Simulation summary

According to DFT (r2SCAN), tetragonal NiRu₆Al (space group P4/mmm) has a density of states within about 0.2 eV of the Fermi energy of 1.200 states/eV per atom, a VRH shear modulus G of 122.4 GPa, a Young's modulus E in the Hill approximation of 321.0 GPa, a c11 of 395.8 GPa, a c12 of 237.2 GPa and a c13 of 221.3 GPa.
At the r²SCAN+U+rVV10 level, C4H14Br2N2NiO6 (space group P21/c) shows an energy above the ground-state hull of 84 meV/atom and a density of 2.41 g cm⁻³.
At the r²SCAN+SOC level, holes in orthorhombic Sr₃Ga₂P₄ (space group Pnnm) (remark: The undoped crystal's own electrons and holes change the coefficient by 10 μV/K or more up to 10¹⁹ per cm³ at 900 K, and the second set's often at heavier doping and lower temperature too. Those values hang on the gap, and on giving electrons and holes the same relaxation time. r2SCAN usually makes a gap too narrow. HSE06 gives these bands a gap of 1.20 eV) shows a S at carrier concentration 1e+18 cm⁻³ and T = 600 K of 564 μV/K, a S at carrier concentration 1e+19 cm⁻³ and T = 600 K of 369 μV/K, a S at carrier concentration 1e+20 cm⁻³ and T = 600 K of 181 μV/K and a S at carrier concentration 1e+21 cm⁻³ and T = 600 K of 48 μV/K.
At the HSE06+SOC level, holes in cubic perovskite RbPbCl3 (space group Pm-3m) shows a S at carrier concentration 1e+18 cm⁻³ and T = 300 K of 265 μV/K, a S at carrier concentration 1e+19 cm⁻³ and T = 300 K of 102 μV/K and a S at carrier concentration 1e+20 cm⁻³ and T = 300 K of 29 μV/K.